{"compound": "CdPt₃O₆", "space_group": "Cmmm, #65", "method": "DFT-r2SCAN", "conventional cell volume [Å³]": 235.0, "number of formula units Z": 2}
{"compound": "Y₅N", "space_group": "R-3m, #166", "method": "DFT-HSE06", "unit cell volume (hexagonal axes) [Å³]": 485.0, "number of atoms in the cell": 18, "volume per atom [Å³]": 26.94}
{"compound": "Sr₂ZnGeS₅", "space_group": "P2₁/c, #14", "method": "DFT-r2SCAN", "cell volume V [Å³]": 900.4, "number of atoms in the cell": 36}
{"compound": "orthorhombic MgGeN₂", "space_group": "Pna2₁, #33", "method": "PET-OMat-S+D3(BJ) (machine-learned potential)", "cell volume V (Z = 4) [Å³]": 188.7}
{"compound": "Ca₃Nb₂O₈", "space_group": "C2/m, #12", "method": "DFT-r2SCAN", "conventional cell volume [Å³]": 378.9, "number of formula units Z": 2}
{"compound": "Lu2Hf4O11", "space_group": "Cm", "method": "DFT-r2SCAN", "conventional cell volume (34 atoms) [Å³]": 402.2}
{"compound": "ZrInGeTe", "space_group": "P4/nmm", "method": "DFT-r2SCAN", "volume of the conventional unit cell [Å³]": 188.4, "number of formula units Z": 2}
{"compound": "Al3PAs2", "space_group": "P3m1", "method": "DFT (LDA)", "unit-cell volume (6 atoms) [Å³]": 129.2}
{"compound": "Sr₃NiZn₂", "space_group": "Pnma, #62", "method": "DFT-r2SCAN", "volume of the conventional unit cell (24 atoms) [Å³]": 717.6}
{"compound": "CoIrGaAl", "space_group": "F-43m", "method": "DFT-r2SCAN", "conventional cell volume [Å³]": 205.1, "number of formula units Z": 4, "volume per atom [Å³]": 12.82}
{"compound": "ThSiSe", "space_group": "Imm2, #44", "method": "DFT-HSE06", "unit cell volume [Å³]": 281.8, "number of atoms in the cell": 12}
{"compound": "MoPt₃", "space_group": "P4/mmm, #123", "method": "DFT (LDA)", "unit-cell volume (4 atoms) [Å³]": 58.67}
{"compound": "KRbLaYS₄", "space_group": "P2/m, #10", "method": "HISS", "unit-cell volume (8 atoms) [Å³]": 226.5, "volume per atom [Å³]": 28.31}
{"compound": "MoPt₅", "space_group": "Cmmm, #65", "method": "HSEsol", "cell volume (12 atoms) [Å³]": 177.1}
{"compound": "Ag₃BiTe₄", "space_group": "C2/m, #12", "method": "r²SCAN+rVV10", "unit cell volume [Å³]": 437.0, "number of atoms in the cell": 16}
{"compound": "Ba₂CuPdO₄", "space_group": "P2₁/m, #11", "method": "DFT-r2SCAN", "volume of the conventional unit cell (16 atoms) [Å³]": 270.6, "volume per atom [Å³]": 16.91}
{"compound": "tetragonal CaTiO3", "space_group": "I4/mcm", "method": "DFT-PBE", "unit cell volume (20 atoms) [Å³]": 229.1}
{"compound": "Hg₂SeTe", "space_group": "P3m1, #156", "method": "DFT-PBEsol", "conventional cell volume (4 atoms) [Å³]": 127.3}
{"compound": "LiAgSe", "space_group": "P4/nmm, #129", "method": "MACE-MPA-0 (machine-learned potential)", "cell volume V [Å³]": 110.8, "number of formula units Z": 2}
{"compound": "MgWPt₈", "space_group": "P4/m, #83", "method": "DFT-PBE", "unit cell volume [Å³]": 157.0, "number of formula units Z": 1}
{"compound": "Rb₂NaZnF₆", "space_group": "Fm-3m, #225", "method": "DFT-r2SCAN", "unit cell volume [Å³]": 595.5, "number of atoms in the cell": 40}
{"compound": "khatyrkite (Al₂Cu)", "method": "DFT-PBE", "cell volume V [Å³]": 179.1, "number of formula units Z": 4, "volume per atom [Å³]": 14.93}
{"compound": "TlScO₂", "space_group": "R-3m, #166", "method": "r²SCAN+rVV10", "unit cell volume (hexagonal axes, Z = 3) [Å³]": 172.8}
{"compound": "SrCoRh", "space_group": "P4/nmm", "method": "DFT-r2SCAN", "conventional cell volume [Å³]": 133.1, "number of atoms in the cell": 6}
{"compound": "CTi₂", "space_group": "P-3m1, #164", "method": "DFT-r2SCAN", "conventional cell volume (Z = 1) [Å³]": 39.84, "volume per atom [Å³]": 13.28}
{"compound": "MoCrP₂", "space_group": "Imm2, #44", "method": "DFT-r2SCAN", "conventional cell volume (8 atoms) [Å³]": 110.2}
{"compound": "In₂GaAlO₆", "space_group": "P-6m2, #187", "method": "DFT-r2SCAN", "unit cell volume [Å³]": 111.9, "number of formula units Z": 1}
{"compound": "RbAgTe", "space_group": "P4/nmm", "method": "DFT (LDA)", "unit cell volume [Å³]": 179.9, "number of formula units Z": 2}
{"compound": "YbIrH₃", "space_group": "Pm-3m, #221", "method": "DFT-r2SCAN", "cell volume V [Å³]": 48.75, "number of atoms in the cell": 5}
{"compound": "Ag₂HgSiSe₄", "space_group": "I-42m, #121", "method": "SevenNet-0 (machine-learned potential)", "unit-cell volume (16 atoms) [Å³]": 430.7}
{"compound": "Ba₆ZrSe₈", "space_group": "Fm-3m, #225", "method": "PET-OMAD-S (machine-learned potential)", "volume of the conventional unit cell [Å³]": 2142, "number of atoms in the cell": 60}
{"compound": "La2YCu3O6", "space_group": "C2/m", "method": "DFT (LDA)", "cell volume (24 atoms) [Å³]": 396.5, "volume per atom [Å³]": 16.52}